[r²SCAN] kesterite Cu₂BeSnS₄: unit cell volume = 293.9 Å³, number of atoms in the cell = 16, volume per atom = 18.37 Å³